Computed values

- Co2FeAl in P4/mmm: PBEsol current-weighted MFP at 300 K 16 nm, conductivity spin polarization (σ$_{maj}$ − σ$_{min}$)/(σ$_{maj}$ + σ$_{min}$) 72 %
- V4RuRh4 in I4/mmm: r2SCAN shear modulus 57.0 GPa, Young modulus 158 GPa, Poisson's ratio σ 0.39, ρ$_{calc}$ 9.71 g cm⁻³, B 230 GPa, universal anisotropic index 11
- In$_3$NSb$_2$ in I$\bar{4}$m2: LDA average DOS within approximately ±0.2 eV of the Fermi level 0.305 states/eV per atom
- double perovskite PtZnLa$_2$O$_6$, O self-interstitial, defect formation energy minimized over growth conditions: r2SCAN with HSE06 band edges (remark: further charges may be stable) formation energy (E$_F$ = E$_g$/2) 2.81 eV
- MnAsO4 in P21/c, at 600 K: r2SCAN+U median mean free path (MFP) of heat-conducting phonons 4.0 nm, median phonon group velocity (heat-carrying modes) 2.5 km/s, thermal-conductivity-weighted median phonon lifetime 1.6 ps
- ZnSiSb$_2$ in I$\bar{4}$2d: r2SCAN+rVV10 lattice thermal conductivity along the a axis at 300 K from the Boltzmann transport equation with r2SCAN 21.87 W/m-K, b-axis κ$_l$ at T = 300 K obtained by solving the BTE with the r²SCAN functional 21.87 W/m-K, c-axis lattice thermal conductivity at 300 K from the Boltzmann transport equation with r2SCAN 20.50 W/m-K, phonon MFP at 50% of cumulative κ$_L$ at 300 K from the Boltzmann transport equation with r2SCAN 441.0 nm, κ$_L$ (avg., isotopically pure, 300 K, r2SCAN-BTE) 21.97 W/m-K, 4-phonon to total scattering rate ratio τ$_{4ph}$⁻¹/τ$_{tot}$⁻¹ for heat-carrying modes at 300 K (r2SCAN with dispersion correction) 14.8 %
- YZr2Ir2In3 in Amm2: r2SCAN Drude plasma energy ħΩ_p 3.50 eV, root mean square (RMS) electron velocity on the Fermi surface 4.09 ×10⁵ m/s, bulk resistivity × electron mean free path 18.0 ×10⁻¹⁶ Ω m², lowest free-carrier plasma energy 2.64 eV, largest principal plasma frequency 4.47 eV, ρ$_{0λ}$ along the best axis 12.4 ×10⁻¹⁶ Ω m²
- BaSiF6 in R-3m, O on F's site: r2SCAN with HSE06 band edges no. of unpaired electrons for defect charge +1 2, no. of unpaired electrons for defect charge 0 1, no. of unpaired electrons for defect charge -1 0.00
- BiLuO$_3$ in R3c: r2SCAN shifted to the HSE06 gap refractive index perpendicular to the c axis at 589 nm 2.29, refractive index n$_c$ at 589 nm 2.26
- PdGaGe in F-43m: r2SCAN Drude plasma energy ħΩ_p 7.46 eV, root mean square (RMS) electron velocity on the Fermi surface 11.2 ×10⁵ m/s, bulk resistivity × electron mean free path 10.3 ×10⁻¹⁶ Ω m²
- MnCd$_2$MgTe$_4$ in Pmm2: r2SCAN+rVV10 mean Bader charge on magnesium atoms 1.60 e, mean Bader charge on cadmium atoms 0.61 e, mean Bader charge on manganese atoms 0.98 e, mean Bader charge on tellurium atoms -0.95 e
- AgSrSCl in P4/nmm, +1.2% uniaxial deformation along [001]: r2SCAN V/N 23.2 Å³ per atom